DFT results

SnSSe (space group C2/m)
functional: PBE+D3(BJ)
cell volume V (12 atoms): 288.8 Å³

InGa$_3$O$_6$ (space group Cm, #8)
functional: DFT (PBE)
cell volume V: 236.2 Å³
number of atoms in the cell: 20